Simulation summary

MgRuGa2 (P21/c) was studied in DFT (r2SCAN), where its real part of the dielectric constant at a wavelength of 633 nm equals 5.2 and its ε″(633 nm) equals 19.
Within DFT (r2SCAN), CaLa<sub>2</sub>Rh<sub>4</sub>Sn<sub>3</sub> (P-4m2) is found to have a real part of the dielectric constant at a wavelength of 633 nm of 6.7 and an ε″(633 nm) of 19.
LuRu<sub>4</sub>B<sub>4</sub> (I4<sub>1</sub>/acd) was studied in DFT (r2SCAN), where its real part of the dielectric constant at a wavelength of 633 nm equals 6.7 and its ε″(633 nm) equals 29.
Within DFT (r2SCAN), CaInGa (P63mc) is found to have a real part of the dielectric constant at a wavelength of 633 nm of 15 and an ε″(633 nm) of 64.
Within DFT (r2SCAN), ZrRhPd (Cmmm) is found to have a real part of the dielectric constant at a wavelength of 633 nm of 11 and an ε″(633 nm) of 26.
Ti<sub>2</sub>AuZn (P4/mmm) was studied in DFT (r2SCAN), where its real part of the dielectric constant at a wavelength of 633 nm equals 0.62 and its ε″(633 nm) equals 15.
Within DFT (r2SCAN), Zr2RhIrGe2 (Pmc21) is found to have a real part of the dielectric constant at a wavelength of 633 nm of 5.9 and an ε″(633 nm) of 21.
Sc<sub>2</sub>PtAu (Fm-3m) was studied in DFT (r2SCAN), where its real part of the dielectric constant at a wavelength of 633 nm equals -4.5 and its ε″(633 nm) equals 5.0.